* beryllium tungstate (BeWO4) [P6422]: HSE06 net magnetic moment 0.00 μB/formula unit
* NiRh7Pd2 [C2]: HSE06 (remark: doubtful: the cell isn't fully relaxed; another spin order may be lower) magnetic moment per formula unit 11.62 μB
* ZrNi2P2 [I4/mmm]: r²SCAN total spin moment per formula unit 0.00 μB
* CrIr5 [Cmmm]: SOGGA total magnetic moment 0.78 μB per formula unit
* W15Te6Se10S14 [Cm]: HSE06+D3 magnetic moment 0.00 μB per formula unit
* KZnAs [P-6m2]: r²SCAN total magnetic moment per formula unit 0.00 μB
* Y4Co3Zn [Pmm2]: WC (remark: other calculations of this phase find no net moment) net magnetic moment 1.15 μB per formula unit
* La7B [Cmcm]: r²SCAN (remark: the magnetic order is undecided) magnetic moment 0.69 μB/formula unit
* FeCoSi2 [P4/mmm]: HSE06 (remark: another spin order may be lower) M_tot 1.37 μB per formula unit
* Sc5SbSe4 [Immm]: GGA-PBEsol magnetic moment 0.00 μB per formula unit
* ZnAlAsS [R3m]: r²SCAN total spin moment 0.00 μB per formula unit
* Y2Au3Al5 [Ibam]: r²SCAN magnetic moment 0.00 μB/formula unit